Simulation summary

* BaSrPb2O6 [Imm2]: LDA cell volume V 303.6 Å³, number of formula units Z 2
* CuIrSiS4 [Imma]: SOGGA conventional cell volume 451.5 Å³, number of formula units Z 4, volume per atom 16.12 Å³
* YScIn2N4 [R-3m]: PBEsol cell volume V (hexagonal axes) 303.1 Å³, number of atoms in the cell 24
* La-Pd-Sn compound LaPdSn [P63/mmc]: r2SCAN unit-cell volume 155.2 Å³, number of formula units Z 2, volume per atom 25.86 Å³
* iridium nickel silicide (IrNiSi) [F-43m]: PBE conventional cell volume 171.0 Å³, number of atoms in the cell 12, volume per atom 14.25 Å³
* Ca-Ag-Al compound Ca3Ag2Al7 [R-3m]: r2SCAN unit cell volume (hexagonal axes, Z = 3) 726.3 Å³
* Hg2Zn4SeTe5 [P3m1]: PBEsol cell volume V (12 atoms) 348.8 Å³
* potassium indium bromide (KInBr2) [P4/mmm]: r2SCAN unit-cell volume 144.6 Å³, number of formula units Z 1
* lanthanum cerium boride (LaCe3B24) [P4/mmm]: r2SCAN unit cell volume 283.1 Å³, number of atoms in the cell 28, volume per atom 10.11 Å³
* Al2SiO5 [C2/c]: PBEsol cell volume V 270.7 Å³, number of formula units Z 4
* AlGa4NP4 [R3m]: PET-OMAD-S (machine-learned potential) unit-cell volume (hexagonal axes) 541.7 Å³, number of atoms in the cell 30, volume per atom 18.06 Å³
* Hg2Be2S3Se [P3m1]: r2SCAN volume of the unit cell 164.8 Å³, number of atoms in the cell 8, volume per atom 20.60 Å³
* Zr-Ni-Cu-Al compound Zr3NiCu2Al3 [P-62m]: EAM (force field) unit cell volume (Z = 1) 148.1 Å³, volume per atom 16.46 Å³
* HfNbInC [P-3m1]: r2SCAN+SOC unit cell volume 133.2 Å³, number of atoms in the cell 8
* zirconium palladium antimonide (Zr2PdSb3) [P-4m2]: vdW-DF3-opt2 unit cell volume (Z = 1) 133.7 Å³
* HfCo6Si2Ge4 [P-6m2]: LDA cell volume V 157.1 Å³, number of atoms in the cell 13
* gallium vanadate [F-43m]: r2SCAN unit cell volume 532.7 Å³, number of atoms in the cell 24
* lanthanum rhodium germanide (LaRhGe3) [I4mm]: r2SCAN conventional cell volume (Z = 2) 198.6 Å³
* W-Ta-Nb-Pt compound W3Ta2NbPt6 [C2/m]: r2SCAN cell volume V 377.6 Å³, number of formula units Z 2
* copper mercury indium telluride (CuHgInTe3) [Cc]: HSE06+D3 unit-cell volume (24 atoms) 728.4 Å³
* Ca4LaPd15 [P4/mmm]: r2SCAN unit-cell volume 347.8 Å³, number of atoms in the cell 20
* cesium gold arsenide (Cs2AuAs) [Cmcm]: AM05 cell volume V 587.7 Å³, number of atoms in the cell 16
* Ta-Co-Pt-Al compound TaCoPtAl5 [Pmm2]: r2SCAN+rVV10 cell volume V (Z = 1) 114.5 Å³, volume per atom 14.32 Å³
* tin copper germanide (SnCuGe) [F-43m]: r2SCAN unit cell volume (12 atoms) 234.4 Å³, volume per atom 19.53 Å³
* Tb-Ni-Ga compound TbNi4Ga [P6/mmm]: PBE unit-cell volume 256.7 Å³, number of formula units Z 3
* zabuyelite (lithium carbonate): AM05 unit-cell volume 240.0 Å³, number of formula units Z 4
* MgCdSSe [P3m1]: LDA volume of the unit cell 97.59 Å³, number of atoms in the cell 4, volume per atom 24.40 Å³
* indium zinc oxide (In2Zn2O5) [P-3m1]: LDA cell volume (9 atoms) 102.3 Å³, volume per atom 11.36 Å³
* mercury cadmium telluride (HgCdTe2) [R3m]: LDA unit cell volume (hexagonal axes) 411.6 Å³, number of formula units Z 3
* vanadium rhodium boride (V3RhB4) [Pmmm]: PBE volume of the conventional unit cell 74.40 Å³, number of atoms in the cell 8, volume per atom 9.300 Å³
* In3TaS2 [P-6m2]: r2SCAN+rVV10 cell volume 133.0 Å³, number of formula units Z 1
* sodium rhodium chloride (NaRhCl6) [R-3]: r2SCAN volume of the conventional unit cell (hexagonal axes) 553.9 Å³, number of atoms in the cell 24, volume per atom 23.08 Å³